Computed values

1. Sr3ZnAl (Cmcm): r²SCAN+rVV10 imaginary part of the dielectric constant due to interband transitions at 0.5 eV 78, imaginary part of the dielectric constant due to interband transitions at 0.75 eV 46, imaginary part of the dielectric constant due to interband transitions at 1 eV 26, imaginary part of the dielectric constant due to interband transitions at 1.25 eV 18, imaginary part of the dielectric constant due to interband transitions at 1.5 eV 16, imaginary part of the dielectric constant due to interband transitions at 2 eV 9.0